First-principles data

| Crystal | Symmetry | Theory | Remark | Result |
|---|---|---|---|---|
| NiO8Tc2 | P-3c1 | r²SCAN+U | - | density 3.67 g/cm³; energy above competing phases -107 meV/atom |
| amorphous Fe0.73B0.08P0.19 | - | DFT (r2SCAN) | a learned potential made the glass | density 6.98 g/cm³ |
| amorphous SiBOxNy (Si:B = 61:39, O:N = 68:32) | - | r²SCAN+rVV10 | a learned potential made the glass | density 2.302 g/cm³; Young's modulus 89.445 GPa; mean coordination of the cations 3.570; mean bond length 1.583 Å; formation energy -2.133 eV/atom |
| Cu13Ge2 | P-1 | DFT (r2SCAN) | - | density 8.99 g/cm³; energy above competing phases 23 meV/atom; cohesive energy 3.87 eV/atom; states at Fermi level 0.26 per eV per atom |